{"formula": "In3Ga3Al2N8", "sg": "R3m", "xc": "PET-OMAD-S (machine-learned potential)", "conventional cell volume (hexagonal axes, 48 atoms) [Å³]": 607.1}
{"formula": "TiVGe2Si2", "sg": "C2", "xc": "HSE06", "conventional cell volume [Å³]": 167.9, "number of atoms in the cell": 12}
{"formula": "orthorhombic AlPRu2", "sg": "Cmcm, No. 63", "xc": "PBEsol", "conventional cell volume [Å³]": 213.0, "number of atoms in the cell": 16}
{"formula": "rhombohedral Os3RuTi4", "sg": "R-3m, No. 166", "xc": "r2SCAN", "conventional cell volume (hexagonal axes) [Å³]": 349.9, "number of formula units Z": 3, "volume per atom [Å³]": 14.58}
{"formula": "matlockite-type BaBrF", "sg": "P4/nmm, No. 129", "xc": "PET-MAD-S 1.6 (machine-learned potential)", "conventional cell volume (Z = 2) [Å³]": 153.0}
{"formula": "cubic CsFeO2", "xc": "HSE06", "conventional cell volume (32 atoms) [Å³]": 619.8}
{"formula": "orthorhombic O5TiW", "sg": "Pmn21, No. 31", "xc": "MACE-MPA-0 (machine-learned potential)", "conventional cell volume (14 atoms) [Å³]": 192.0}
{"formula": "BaSrCoNiO6", "sg": "F-43m", "xc": "PET-OMat-S (machine-learned potential)", "conventional cell volume [Å³]": 491.2, "number of atoms in the cell": 40}
{"formula": "Mg4In3", "sg": "P63/m", "xc": "PBEsol", "conventional cell volume [Å³]": 318.6, "number of formula units Z": 2, "volume per atom [Å³]": 22.75}
{"formula": "BeZn3Te4", "sg": "P-43m", "xc": "PBEsol+D3(BJ)", "conventional cell volume (Z = 1) [Å³]": 203.2, "volume per atom [Å³]": 25.39}
{"formula": "alpha-elemental bismuth", "xc": "PET-OMat-S (machine-learned potential)", "conventional cell volume (hexagonal axes) [Å³]": 220.1, "number of atoms in the cell": 6}
{"formula": "monoclinic As4Fe2Ni2Pd", "sg": "Cm, No. 8", "xc": "r²SCAN+rVV10", "conventional cell volume [Å³]": 2156, "number of formula units Z": 16}
{"formula": "tetragonal AsGaHf", "sg": "P4/nmm, No. 129", "xc": "PBEsol", "conventional cell volume [Å³]": 109.4, "number of formula units Z": 2, "volume per atom [Å³]": 18.23}
{"formula": "cubic N4ScTi3", "sg": "Pm-3m, No. 221", "xc": "PET-OMat-S (machine-learned potential)", "conventional cell volume [Å³]": 80.23, "number of formula units Z": 1}
{"formula": "trigonal Cr4HfZr", "sg": "P-3m1, No. 164", "xc": "r2SCAN", "conventional cell volume [Å³]": 177.7, "number of formula units Z": 2, "volume per atom [Å³]": 14.81}
{"formula": "hexagonal MoGe2 (molybdenum digermanide)", "sg": "P6222, No. 180", "xc": "PBEsol", "conventional cell volume [Å³]": 133.7, "number of formula units Z": 3}
{"formula": "hexagonal B2Ru3Y", "sg": "P6/mmm, No. 191", "xc": "PBEsol", "conventional cell volume [Å³]": 77.14, "number of atoms in the cell": 6}
{"formula": "tetragonal MgSnTi2", "sg": "P42/mmc, No. 131", "xc": "r2SCAN", "conventional cell volume (8 atoms) [Å³]": 150.4, "volume per atom [Å³]": 18.80}
{"formula": "ThBi", "sg": "P63/mmc", "xc": "HSE06", "conventional cell volume (4 atoms) [Å³]": 138.6}
{"formula": "hexagonal Cu3KS3", "sg": "P-62m, No. 189", "xc": "r2SCAN", "conventional cell volume [Å³]": 194.9, "number of formula units Z": 1}
{"formula": "tetragonal CaO6SrZr2", "sg": "P4/mmm, No. 123", "xc": "PBEsol", "conventional cell volume [Å³]": 139.6, "number of formula units Z": 1, "volume per atom [Å³]": 13.96}
{"formula": "orthorhombic KSbZn", "sg": "Pnma, No. 62", "xc": "HSE06+D3", "conventional cell volume (12 atoms) [Å³]": 298.3}
{"formula": "tetragonal AsF5Tl2", "sg": "I4mm, No. 107", "xc": "LDA", "conventional cell volume [Å³]": 277.8, "number of formula units Z": 2, "volume per atom [Å³]": 17.37}
{"formula": "trigonal Cl9Cs3Mg2Pu", "sg": "P-3m1, No. 164", "xc": "r²SCAN+rVV10", "conventional cell volume (15 atoms) [Å³]": 424.6}